With r²SCAN, we obtain for V6InGe (#200) a nearest-neighbour V–V distance of 2.38 angstrom, a dNN(V–Ge) of 2.73 angstrom and a dNN(V–In) of 2.77 angstrom.

Calculations on Ba3GeS5 (Pnma) with r2SCAN + spin-orbit coupling yield a valence-band spin-splitting energy of 0.00 meV, a coefficient α of the SOC-induced valence-band spin splitting of 0.00 eV Å, a spin splitting of the conduction band of 0.00 meV and a conduction-band spin-splitting constant α of 0.00 eV Å.

With r²SCAN, we obtain for Y4RhSe2S (#10) an interband ε2 at 3 eV of 7.1 and an interband ε2 at 5 eV of 8.6.

With HSE06, we obtain for the (100) surface of Mg3SnSe4 (#121) (15.4 Å slab) (remark: doubtful: it includes the strain energy of another functional's geometry) an E_surf of 0.79 J m-2.

With N12, we obtain for In2Al5As4P3 (#160) an electron band mass of 0.37 m₀.

Calculations on Hf6MoPd (#139) with r²SCAN yield a real part of the dielectric function at 633 nm of 0.20 and an imaginary part of the dielectric function at 633 nm of 21.

With r2SCAN with HSE06 band edges, we obtain for silicon at the antimony position (Si_{Sb}) in PbSb2O6-type CaSb2O6 (#162) (remark: further charges may be stable) an acceptor level (0/-) above Ev of 2.06 eV and an acceptor level (0/-) below Ec of 2.73 eV.

With r2SCAN with HSE06 band edges, we obtain for hydrogen at an interstitial site (H_{i}) in AgIr(SO4)2 (#12) (under the most favorable growth conditions for the defect) (remark: further charges may be stable) an E_form at the VBM (q = +1) of 0.41 eV, an E_form at the VBM (q = 0) of 2.42 eV and an E_form at the VBM (q = -1) of 4.29 eV.